DFT results

CsFe(HPO₄)F₂ (#20)
functional: r²SCAN+U and HSE06
maximum polar LO phonon wavenumber: 3133 cm^-1

CuMg₃O₄ (#65)
functional: r²SCAN and HSE06
maximum polar LO phonon wavenumber: 733 cm^-1

osmium trioxide difluoride (#14)
functional: r²SCAN and r²SCAN+rVV10
maximum polar LO phonon wavenumber: 1035 cm^-1

vuagnatite (CaAlSiO₄(OH))
functional: r2SCAN meta-GGA
maximum polar LO phonon wavenumber: 2795 cm^-1

NaNbS₂ (#194)
functional: r2SCAN meta-GGA
maximum polar LO phonon wavenumber: 417 cm^-1

ScSnNbO6 (P42nm)
functional: r2SCAN meta-GGA
maximum polar LO phonon wavenumber: 785 cm^-1

alpha-Pb3V2O8 (C2)
functional: r2SCAN meta-GGA
maximum polar LO phonon wavenumber: 901 cm^-1

RhTaO₄ (#109)
functional: r2SCAN meta-GGA
maximum polar LO phonon wavenumber: 819 cm^-1

Ba2CoB6O12 (R-3)
functional: r²SCAN+U and HSE06
maximum polar LO phonon wavenumber: 1534 cm^-1

BaCu4TiO(PO4)4 (P4212)
functional: r²SCAN and HSE06
maximum polar LO phonon wavenumber: 1189 cm^-1

Ba₂AlRuO₆ (#225)
functional: r²SCAN and HSE06
maximum polar LO phonon wavenumber: 675 cm^-1

Ge(SO₃)₂ (#14)
functional: r2SCAN meta-GGA
maximum polar LO phonon wavenumber: 1011 cm^-1

Ni₂GaO₂(BO₃) ludwigite
functional: r²SCAN+U and HSE06
maximum polar LO phonon wavenumber: 1373 cm^-1

In₇IrVO₈ (#216)
functional: r²SCAN+U and HSE06
maximum polar LO phonon wavenumber: 639 cm^-1

Pr₃Si₂S₈I (#15)
functional: r2SCAN meta-GGA
maximum polar LO phonon wavenumber: 578 cm^-1

brownmillerite-type Ca₂FeGaO₅
functional: r²SCAN+U and HSE06
maximum polar LO phonon wavenumber: 755 cm^-1

WOCl4 (I4)
functional: r²SCAN and r²SCAN+rVV10
maximum polar LO phonon wavenumber: 919 cm^-1

FeCl2·2H2O (C2/m)
functional: r²SCAN+U+rVV10 and HSE06
remark: has imaginary modes
maximum polar LO phonon wavenumber: 3629 cm^-1

LiTbSe2 (R-3m)
functional: r2SCAN meta-GGA
maximum polar LO phonon wavenumber: 311 cm^-1

Y₂MgHfO₆ (#14)
functional: r2SCAN meta-GGA
maximum polar LO phonon wavenumber: 687 cm^-1

LiDyO2 (P21/c)
functional: r2SCAN meta-GGA
maximum polar LO phonon wavenumber: 709 cm^-1

Ag₂In₂Te₃S (#5)
functional: r²SCAN and r²SCAN+rVV10
maximum polar LO phonon wavenumber: 310 cm^-1

MgHgSn₂P₄ (#82)
functional: r²SCAN and r²SCAN+rVV10
maximum polar LO phonon wavenumber: 380 cm^-1

C5H9LuN2O8 (C2221)
functional: r²SCAN and r²SCAN+rVV10
maximum polar LO phonon wavenumber: 3476 cm^-1